First-principles data

Calculations on BaSrPtGa in R3m with r2SCAN+rVV10 yield a 5d-projected local density of states at the Fermi level per eV per barium atom of 1.10, a 4d-projected local density of states at the Fermi level per eV per strontium atom of 0.80, a 5d-projected local density of states at the Fermi level per eV per platinum atom of 0.38, a 4s-projected local density of states at the Fermi level per eV per gallium atom of 0.072 and a 4p-projected local density of states at the Fermi level per eV per gallium atom of 1.18.

Calculations on Sc6WBi2 in P-62m with r²SCAN yield a 3d-projected electron count per Sc site in the occupied bands of 1.8, a band center ε_3d − E_F of occupied Sc states of -1.47 eV, a 5d-projected electron count per W site in the occupied bands of 5.3, a band center ε_5d − E_F of occupied W states of -1.45 eV, a 6s-projected electron count per Bi site in the occupied bands of 1.7 and a band center ε_6s − E_F of occupied Bi states of -11.45 eV.

With r²SCAN, we obtain for YCuGa₃ in I4̄m2 a d_NN(Ga–Ga) of 2.43 angstrom, a nearest-neighbour Cu–Ga distance of 2.49 angstrom and a nearest-neighbour Y–Ga distance of 3.11 angstrom.

With optB88-vdW, we obtain for RbZn₂AlS₄ in I4̄2m (remark: doubtful: it includes the strain energy of another functional's geometry) an E_form of -1.1 eV atom⁻¹.

Calculations on silicon monotelluride in Cm with r2SCAN + spin-orbit coupling (remark: The undoped crystal's own electrons and holes change the coefficient by 10 μV/K or more up to 10¹⁸ per cm³ at 600 K and up to 10¹⁹ at 900 K, and the second set's often at heavier doping and lower temperature too. Those values, of which some even have their sign reversed, hang on the gap, and on giving electrons and holes the same relaxation time. r2SCAN usually makes a gap too narrow. HSE06 gives these bands a gap of 0.92 eV) yield an intrinsic conductivity normalised by the relaxation time τ at room temperature of 2.4e-05 ×10¹⁸ per Ω m s, an intrinsic conductivity normalised by the relaxation time τ at 600 K of 0.029 ×10¹⁸ per Ω m s and an intrinsic conductivity normalised by the relaxation time τ at 900 K of 0.40 ×10¹⁸ per Ω m s.

With HSE06, we obtain for interstitial Cu in 2H beta-copper(I) thiocyanate a (+1/−1) CTL above the VBM of 1.44 eV, a (+1/−1) CTL below the CBM of 1.76 eV, a (−1/−2) CTL above the VBM of 2.21 eV, a (−1/−2) CTL below the CBM of 0.99 eV, a (−2/−3) CTL above the VBM of 3.13 eV and a (−2/−3) CTL below the CBM of 0.07 eV.

Calculations on RbCoFe₂Br₈ in P1 with r2SCAN+U+rVV10 yield an average Bader volume per Rb atom of 29.7 Å³, an average Bader volume per Co atom of 11.7 Å³, an average Bader volume per Fe atom of 13.6 Å³ and an average Bader volume per Br atom of 36.5 Å³.

With r2SCAN+rVV10, we obtain for AlGe₂Si₂As in Imm2 a net spin moment of 0.0 μ_B/atom.

Calculations on the (0001) surface of In2TeSe in P-6m2 (slab: large) with the study of adsorption in HSE06+D4 (starting from r2SCAN+rVV10's structures) yield an E_ads of CO (HSE06+D4) of 0.26 eV.

Calculations on W-site Al (site 2 of 2) in monoclinic tungsten trioxide in P2₁/c (1 in 8) with DD-PBE0 yield a theoretical energy of the lowest unoccupied state relative to the highest occupied state of 1.748 eV, a total spin magnetic moment of the cell of 3 μ_B and a highest spin magnetic moment among all atomic sites of 0.843 μ_B.

With r²SCAN, we obtain for Y3CO in C2/m an E_form of -1.5 eV atom⁻¹.

With HSE06, we obtain for C₂₈H₄₀O₂ in P1̄ a theoretical band gap of 2.0 eV.

Calculations on Ba₃Ag₃Al₈ in Immm with r²SCAN yield an elastic constant C11 of 107 GPa, an elastic constant C12 of 38.1 GPa, an elastic constant C13 of 31.7 GPa, an elastic constant C22 of 63.8 GPa, an elastic constant C23 of 13.5 GPa and an elastic constant C33 of 123 GPa.

Calculations on ordered InP₀.₅As₀.₅ in Pca2₁ with r2SCAN+SOC (remark: doubtful: it includes the strain energy of another functional's geometry) yield an E_form of -0.3 eV atom⁻¹.

Calculations on Y8Si3AsTe3 in R-3m with r2SCAN+rVV10 yield an elastic constant C11 of 118 GPa, an elastic constant C12 of 32.5 GPa, an elastic constant C13 of 41.5 GPa, an elastic constant C33 of 98.1 GPa, an elastic constant C44 of 51.5 GPa and an elastic constant C14 of -16.7 GPa.

Calculations on NbMoCN in P3̄m1 (2 + 2 superlattice) with TM yield a mean atomic volume of 11 Å³ per atom.

Calculations on KPb2I5 in I4/mcm with r2SCAN+rVV10 yield a hull distance of 8 meV atom⁻¹, a cohesive energy per atom of 2.77 eV atom⁻¹, a crystal density of 5.96 g cm⁻³ and an E_form (SOC) of -0.897 eV atom⁻¹.

With r2SCAN+rVV10, we obtain for La₈SnBi₃Te₄ in R3̄m an unscreened Drude plasma energy of 3.45 eV, an energy of the lowest-lying plasmon of 0.97 eV, an above-plasmon transparency window width of 0.08 eV, an opaque-surface solar absorptance α_sol of 64 %, a T_vis of a 10 nm film of 43 % and a spectral width of the indefinite-permittivity range of 0.00 eV.

With r²SCAN, we obtain for manganese in I4/mmm an electronic density of states at the Fermi level N(E_F) of 0.70 per eV per atom.

With r2SCAN+U, we obtain for Na₂SrU₂O₇ in I4/mmm an E_form of -3.1 eV atom⁻¹.

With r2SCAN+U, we obtain for K₂Mn(SeO₄)₂·2H₂O in P1̄ an elastic constant C24 of 8.2 GPa, an elastic constant C25 of -0.3 GPa, an elastic constant C26 of 0.5 GPa, an elastic constant C34 of 6.1 GPa, an elastic constant C35 of -2.6 GPa and an elastic constant C36 of -0.2 GPa.

With MACE-MPA-0 (machine-learned potential), we obtain for Ir₂PtMn in Pmmm a bulk modulus B_0 of 246 GPa.

Calculations on CeZnV₂O₈ in C2/m with HSE06 yield a mean atomic volume of 14 Å³ per atom.

Calculations on Ca₂YSbO₆ in R3̄ with r²SCAN yield a high-frequency relative permittivity of 3.65, an ionic dielectric constant of 13.7, a real part of the refractive index of 1.91, a birefringence Δn of 0.031, a sub-gap reflectivity R of 0.098 and an electronic polarizability volume of 15.0 Å³ per formula unit.

Calculations on Ti₂VNi₁₂Al in P6̄m2 with r²SCAN yield a d_NN(Ni–Ni) of 2.43 angstrom, a nearest-neighbour V–Ni distance of 2.47 angstrom, a nearest-neighbour Ni–Al distance of 2.51 angstrom and a nearest-neighbour Ti–Ni distance of 2.51 angstrom.

With HISS+SOC, we obtain for Cd₂HfO₄ in C2/m a theoretical minimum direct band gap of 4.189 eV.

Calculations on half-Heusler ZrIrAs with TASK yield a theoretical TASK band gap indirectness (E_dir − E_g) of 0.00 eV.

With DD-r2SCANH, we obtain for KRb₃Na₂Ir₂Br₁₂ in Cm a theoretical band gap of 4.6 eV.

With TASK, we obtain for Ga₂Al₂PAs₃ in P3m1 a theoretical band gap of 2.1 eV.

With r2SCAN with HSE06 band edges, we obtain for interstitial W in rhombohedral aluminum fluoride a number of unpaired electrons (q = +5) of 1, a number of unpaired electrons (q = +4) of 2, a number of unpaired electrons (q = +3) of 3, a number of unpaired electrons (q = +2) of 2, a number of unpaired electrons (q = +1) of 1 and a number of unpaired electrons (q = -1) of 1.

Calculations on RbCaPbF7 in Cmcm with r²SCAN yield an electronic band gap at the r2SCAN level without SOC of 3.71 eV.

Calculations on Rb2OsF6 in I4/mmm with r²SCAN yield a hull distance of 21 meV atom⁻¹, a cohesive energy per atom of 4.16 eV atom⁻¹, a crystal density of 4.96 g cm⁻³ and an E_form (SOC) of -2.497 eV atom⁻¹.